DFT results

Mn(HSO4)2 (manganese(II) hydrogen sulfate) (space group P21/c) / r2SCAN+U / shear modulus 17.3 GPa / Young's modulus 43.8 GPa / Poisson ratio 0.27 / density 2.63 g/cm³ / hydrostatic bulk modulus 26.2 GPa / universal anisotropy index 1.2; vs measured: density 2.389 g/cm³ (298 K, pycnometry)
C14 HfAl2 / r2SCAN + SOC (remark: The undoped crystal's own electrons and holes change the coefficient by 10 μV/K or more up to 10²¹ per cm³ at 300 K, up to 10²¹ at 600 K and up to 10²¹ at 900 K, and the second set's often at heavier doping and lower temperature too. Those values, of which some even have their sign reversed, hang on the overlap, and on giving electrons and holes the same relaxation time. HSE06 gives these bands no gap) / undoped carriers of each sign (300 K) 5e+20 per cm³ / undoped carriers of each sign (600 K) 7.2e+20 per cm³ / undoped carriers of each sign (900 K) 9.8e+20 per cm³
Ti2GeWN6 (space group P21/c) / r2SCAN / volume 11.4 Å³/atom
KBiPo2 (space group R-3m) / r2SCAN / r2SCAN gap without the coupling 0.80 eV
CdC2O2N2H6I2 (space group P-1), positive charge carriers (holes) / HSE06 + SOC / Seebeck coefficient at 900 K (doping 1e+18 per cm³) 701 μV/K / Seebeck coefficient at 900 K (doping 1e+19 per cm³) 502 μV/K / Seebeck coefficient at 900 K (doping 1e+20 per cm³) 302 μV/K / Seebeck coefficient at 900 K (doping 1e+21 per cm³) 92 μV/K
CdGa4As4S (space group R3m), positive charge carriers (holes) / r2SCAN + SOC (remark: The undoped crystal's own electrons and holes change the coefficient by 10 μV/K or more up to 10¹⁸ per cm³ at 900 K, and the second set's often at heavier doping and lower temperature too. Those values hang on the gap, and on giving electrons and holes the same relaxation time. r2SCAN usually makes a gap too narrow. HSE06 gives these bands a gap of 1.17 eV) / Seebeck coefficient at 300 K (doping 1e+18 per cm³) 361 μV/K / Seebeck coefficient at 300 K (doping 1e+19 per cm³) 177 μV/K / Seebeck coefficient at 300 K (doping 1e+20 per cm³) 74 μV/K
zeta-Mn2N (space group Pbcn), dilute Ni solute / r2SCAN (remark: it replaces Mn; with a chemical potential of -0.04 eV for the replaced atom) / heat of solution from its element 0.78 eV
C16H14N2OS2 (space group C2) / r2SCAN+rVV10 shifted to the HSE06 gap / refractive index at 589 nm (along b) 1.88 / refractive index at 589 nm (at 7° from a) 1.92 / refractive index at 589 nm (nearly perpendicular to the ab plane) 2.55
LaY4Cu (space group P4/mmm) / HSE06 / volume 30.5 Å³/atom
SiPN3 (space group Cc) / r2SCAN (remark: without LO-TO splitting) / highest zone-center phonon frequency 1333 cm-1
CsGaThS4 (space group P21/m) / r2SCAN+rVV10 / formation energy -1.69 eV/atom
Pt2PdAl (space group Fmmm) / HSE03 / calculated band gap 0.00 eV
ScOF (scandium oxyfluoride) (space group P21/c), positive charge carriers (holes) / HSE06 + SOC / Seebeck coefficient at 900 K (doping 1e+18 per cm³) 852 μV/K / Seebeck coefficient at 900 K (doping 1e+19 per cm³) 654 μV/K / Seebeck coefficient at 900 K (doping 1e+20 per cm³) 455 μV/K / Seebeck coefficient at 900 K (doping 1e+21 per cm³) 257 μV/K
Ba2Pd6SbP (space group R-3m) / r2SCAN / mean Bader charge (Ba) 1.35 e / mean Bader charge (Pd) -0.42 e / mean Bader charge (Sb) -0.01 e / mean Bader charge (P) -0.13 e
Rb2K2Ag2AsP (space group P1) / AM05 / calculated band gap 1.19 eV
AgAlTeSe (space group I212121), Sr replacing Ag, at the allowed chemical potentials that minimize its formation energy / r2SCAN+rVV10 with HSE06 band edges / formation energy with Fermi level in mid gap 1.52 eV